DFT results

compound & symmetry & theory & result \\
\hline
montroydite (HgO) & - & PBE+D3(BJ) & unit cell volume (Z = 4) 135.5 Å³ \\
HfNiGa & P-62m & r2SCAN meta-GGA & cell volume 136.4 Å³; number of atoms in the cell 9; volume per atom 15.16 Å³ \\
ScBiSb2S3Te3 & Pm & PET-OMAD-S+D3(BJ) (machine-learned potential) & volume of the conventional unit cell 259.5 Å³; number of atoms in the cell 10; volume per atom 25.95 Å³ \\
Al3CuNi2 & Imma & EAM (force field) & unit cell volume (Z = 4) 394.5 Å³; volume per atom 16.44 Å³ \\
Cd4STe3 & Pmn21 & SevenNet-l3i5 (machine-learned potential) & unit cell volume 538.7 Å³; number of formula units Z 2 \\
CsLiIn4Bi2 & P3m1 & MACE-MPA-0 (machine-learned potential) & volume of the unit cell 276.7 Å³; number of atoms in the cell 8; volume per atom 34.58 Å³ \\
Sr2GaAuN & P4/mmm & DFT (PBEsol) & cell volume V 109.3 Å³; number of formula units Z 1 \\
Ca4RuN4 & P-1 & r2SCAN meta-GGA & unit cell volume 273.2 Å³; number of formula units Z 2 \\